Calculated properties

HfFeRuGa (space group I-4m2) | r2SCAN meta-GGA | E_hull: 169 meV/atom | atomisation energy per atom: 5.41 eV per atom | density of states at the Fermi level: 0.18 per eV per atom | unenhanced Sommerfeld coefficient γ: 1.68 mJ/(mol K²) | mass density: 11.43 g cm⁻³ | energy of formation including the spin-orbit interaction: -0.371 eV per atom
CaLaCo (space group Cmcm) | r2SCAN meta-GGA | E_hull: 73 meV/atom | atomisation energy per atom: 3.55 eV per atom | density of states at the Fermi level: 0.73 per eV per atom | unenhanced Sommerfeld coefficient γ: 5.13 mJ/(mol K²) | mass density: 4.20 g cm⁻³
Ba6PTe2Br3 (space group C2/m) | r²SCAN+rVV10 | E_hull: 10 meV/atom | atomisation energy per atom: 4.16 eV per atom | density of states at the Fermi level: 0.37 per eV per atom | unenhanced Sommerfeld coefficient γ: 10.3 mJ/(mol K²) | mass density: 4.90 g cm⁻³ | energy of formation including the spin-orbit interaction: -1.961 eV per atom
YSiBr (space group P-3m1) | r²SCAN+rVV10 | E_hull: 6 meV/atom | atomisation energy per atom: 4.92 eV per atom | density of states at the Fermi level: 0.22 per eV per atom | unenhanced Sommerfeld coefficient γ: 1.53 mJ/(mol K²) | mass density: 4.44 g cm⁻³
MgRh3Zn4 (space group P4/mmm) | r2SCAN meta-GGA | E_hull: 6 meV/atom | atomisation energy per atom: 3.44 eV per atom | density of states at the Fermi level: 0.25 per eV per atom | unenhanced Sommerfeld coefficient γ: 4.72 mJ/(mol K²) | mass density: 8.93 g cm⁻³
Ti2Ni9Pd (space group P4/mmm) | r2SCAN meta-GGA | E_hull: 69 meV/atom | atomisation energy per atom: 4.88 eV per atom | density of states at the Fermi level: 0.85 per eV per atom | unenhanced Sommerfeld coefficient γ: 24.1 mJ/(mol K²) | mass density: 8.78 g cm⁻³
LaPdIn4Ga2 (space group P4/mmm) | r2SCAN meta-GGA | E_hull: 0.0 meV/atom | atomisation energy per atom: 3.45 eV per atom | density of states at the Fermi level: 0.29 per eV per atom | unenhanced Sommerfeld coefficient γ: 5.52 mJ/(mol K²) | mass density: 7.69 g cm⁻³
CaRhAl (space group Pbcm) | r2SCAN meta-GGA | E_hull: 55 meV/atom | atomisation energy per atom: 4.43 eV per atom | density of states at the Fermi level: 0.52 per eV per atom | unenhanced Sommerfeld coefficient γ: 3.69 mJ/(mol K²) | mass density: 4.66 g cm⁻³
Cu2Al (space group I4/mmm) | r2SCAN meta-GGA | E_hull: 12 meV/atom | atomisation energy per atom: 4.01 eV per atom | density of states at the Fermi level: 0.22 per eV per atom | unenhanced Sommerfeld coefficient γ: 1.53 mJ/(mol K²) | mass density: 6.93 g cm⁻³
CrCo2Ir (space group Cmcm) | r2SCAN meta-GGA | E_hull: 79 meV/atom | atomisation energy per atom: 5.06 eV per atom | density of states at the Fermi level: 0.58 per eV per atom | unenhanced Sommerfeld coefficient γ: 5.48 mJ/(mol K²) | mass density: 12.37 g cm⁻³ | energy of formation including the spin-orbit interaction: -0.046 eV per atom
Fe3Pt2 (space group I4/mmm) | r2SCAN meta-GGA | E_hull: 26 meV/atom | atomisation energy per atom: 5.33 eV per atom | density of states at the Fermi level: 0.55 per eV per atom | unenhanced Sommerfeld coefficient γ: 6.45 mJ/(mol K²) | mass density: 13.58 g cm⁻³ | energy of formation including the spin-orbit interaction: -0.250 eV per atom
PmTb2In3Te6 (space group C2/m) | r²SCAN+rVV10 (remark: 4f levels left out) | E_hull: 25 meV/atom | density of states at the Fermi level: 0.02 per eV per atom | unenhanced Sommerfeld coefficient γ: 0.6 mJ/(mol K²) | mass density: 6.46 g cm⁻³ | energy of formation including the spin-orbit interaction: -1.132 eV per atom
Zr6AgAl (space group I4/mmm) | r2SCAN meta-GGA | E_hull: 89 meV/atom | atomisation energy per atom: 5.18 eV per atom | density of states at the Fermi level: 1.14 per eV per atom | unenhanced Sommerfeld coefficient γ: 21.52 mJ/(mol K²) | mass density: 6.51 g cm⁻³
Ba2PtAg3Sn4 (space group P-4m2) | r2SCAN meta-GGA | E_hull: 55 meV/atom | atomisation energy per atom: 3.64 eV per atom | density of states at the Fermi level: 0.49 per eV per atom | unenhanced Sommerfeld coefficient γ: 11.4 mJ/(mol K²) | mass density: 8.02 g cm⁻³ | energy of formation including the spin-orbit interaction: -0.491 eV per atom
Ag5Zn7 (space group C2/m) | r2SCAN meta-GGA | E_hull: 29 meV/atom | atomisation energy per atom: 2.08 eV per atom | density of states at the Fermi level: 0.27 per eV per atom | unenhanced Sommerfeld coefficient γ: 7.7 mJ/(mol K²) | mass density: 8.96 g cm⁻³
HfTiRh6 (space group P4/mmm) | r2SCAN meta-GGA | E_hull: 7 meV/atom | atomisation energy per atom: 6.18 eV per atom | density of states at the Fermi level: 0.85 per eV per atom | unenhanced Sommerfeld coefficient γ: 15.92 mJ/(mol K²) | mass density: 12.09 g cm⁻³ | energy of formation including the spin-orbit interaction: -0.717 eV per atom